Simulation summary

* VCaO$_{2}$ (R$\bar{3}$m): r2SCAN+U band gap pressure coefficient -13.3 meV/GPa, calculated band gap volume deformation potential 1.97 eV, calculated slope of the minimum direct gap vs. ln(V/V$_{0}$) 1.91 eV, log-log slope of magnetic moment versus volume 0.25, bulk modulus 148 GPa
* Zn$_{3}$SrBa (Cmcm), (170) face, top layer Zn, then BaZn: r2SCAN+rVV10 isotropic surface stress f (tensile positive) 0.1 N/m